According to r2SCAN+rVV10, CaHI (space group P4/nmm) (at 600 K) has a cubic anharmonic force as a percentage of the harmonic force at classical thermal displacements of 28, a 100 × τ_4ph⁻¹/τ_total⁻¹ for heat-carrying modes of 12 and a percent of lattice heat conduction due to interband phonon tunneling of 7.
At the DFT (r2SCAN) level, SrRuO4 (space group I41/a) (at 300 K) shows a cubic anharmonic force as a percentage of the harmonic force at classical thermal displacements of 18, a 100 × τ_4ph⁻¹/τ_total⁻¹ for heat-carrying modes of 11 and a percent of lattice heat conduction due to interband phonon tunneling of 22.
According to DFT (r2SCAN), NdPS (space group Pnma) (at 300 K) has a cubic anharmonic force as a percentage of the harmonic force at classical thermal displacements of 17, a 100 × τ_4ph⁻¹/τ_total⁻¹ for heat-carrying modes of 4 and a percent of lattice heat conduction due to interband phonon tunneling of 3.
At the r2SCAN+rVV10 level, Cu2HgSnTe3S (space group Cm) (at 300 K) shows a cubic anharmonic force as a percentage of the harmonic force at classical thermal displacements of 24, a 100 × τ_4ph⁻¹/τ_total⁻¹ for heat-carrying modes of 24 and a percent of lattice heat conduction due to interband phonon tunneling of 4.
At the DFT (r2SCAN) level, magnesium tin oxide (Mg6SnO8) (space group No. 225) (at a temperature of 600 K) shows a cubic anharmonic force as a percentage of the harmonic force at classical thermal displacements of 20, a 100 × τ_4ph⁻¹/τ_total⁻¹ for heat-carrying modes of 9 and a percent of lattice heat conduction due to interband phonon tunneling of 15.
According to DFT (r2SCAN), BaMg5Si3 (space group Cmcm) (at 300 K) has a cubic anharmonic force as a percentage of the harmonic force at classical thermal displacements of 20, a 100 × τ_4ph⁻¹/τ_total⁻¹ for heat-carrying modes of 10 and a percent of lattice heat conduction due to interband phonon tunneling of 21.
According to DFT (r2SCAN), lanthanum oxyorthosilicate (La2SiO5) (space group No. 15) (at a temperature of 300 K) has a cubic anharmonic force as a percentage of the harmonic force at classical thermal displacements of 14, a 100 × τ_4ph⁻¹/τ_total⁻¹ for heat-carrying modes of 19 and a percent of lattice heat conduction due to interband phonon tunneling of 23.
According to r2SCAN+U, barium calcium manganese oxide (BaCaMn2O5) (space group No. 123) (at a temperature of 300 K) has a cubic anharmonic force as a percentage of the harmonic force at classical thermal displacements of 16, a 100 × τ_4ph⁻¹/τ_total⁻¹ for heat-carrying modes of 7 and a percent of lattice heat conduction due to interband phonon tunneling of 4.
At the DFT (r2SCAN) level, SnZnAsP (space group No. 160) (at a temperature of 300 K) shows a cubic anharmonic force as a percentage of the harmonic force at classical thermal displacements of 17, a 100 × τ_4ph⁻¹/τ_total⁻¹ for heat-carrying modes of 15 and a percent of lattice heat conduction due to interband phonon tunneling of 0.00.
At the r2SCAN+rVV10 level, antimony sulfide (Sb2S3) (space group No. 14) (at a temperature of 600 K) shows a cubic anharmonic force as a percentage of the harmonic force at classical thermal displacements of 25, a 100 × τ_4ph⁻¹/τ_total⁻¹ for heat-carrying modes of 17 and a percent of lattice heat conduction due to interband phonon tunneling of 17.
According to DFT (r2SCAN), magnesium manganese hafnium selenide (MgMnHfSe4) (space group No. 74) (at a temperature of 300 K) has a cubic anharmonic force as a percentage of the harmonic force at classical thermal displacements of 21, a 100 × τ_4ph⁻¹/τ_total⁻¹ for heat-carrying modes of 11 and a percent of lattice heat conduction due to interband phonon tunneling of 11.
According to r2SCAN+U, LaCrSeO6 (space group P-31c) (at 600 K) has a cubic anharmonic force as a percentage of the harmonic force at classical thermal displacements of 17, a 100 × τ_4ph⁻¹/τ_total⁻¹ for heat-carrying modes of 9 and a percent of lattice heat conduction due to interband phonon tunneling of 15.
According to DFT (r2SCAN), ErBi2O4Cl (space group P4/mmm) (at 600 K) has a cubic anharmonic force as a percentage of the harmonic force at classical thermal displacements of 21, a 100 × τ_4ph⁻¹/τ_total⁻¹ for heat-carrying modes of 12 and a percent of lattice heat conduction due to interband phonon tunneling of 11.
At the DFT (r2SCAN) level, GaZnAsS (space group No. 160) (at a temperature of 600 K) shows a cubic anharmonic force as a percentage of the harmonic force at classical thermal displacements of 24, a 100 × τ_4ph⁻¹/τ_total⁻¹ for heat-carrying modes of 18 and a percent of lattice heat conduction due to interband phonon tunneling of 2.
According to DFT (r2SCAN), scandium hafnium tantalum oxide (ScHfTaO6) (space group No. 102) (at a temperature of 300 K) has a cubic anharmonic force as a percentage of the harmonic force at classical thermal displacements of 14, a 100 × τ_4ph⁻¹/τ_total⁻¹ for heat-carrying modes of 6 and a percent of lattice heat conduction due to interband phonon tunneling of 5.
According to DFT (r2SCAN), rubidium thallium indium oxide (Rb3TlIn2O6) (space group No. 12) (at a temperature of 600 K) has a cubic anharmonic force as a percentage of the harmonic force at classical thermal displacements of 28, a 100 × τ_4ph⁻¹/τ_total⁻¹ for heat-carrying modes of 15 and a percent of lattice heat conduction due to interband phonon tunneling of 19.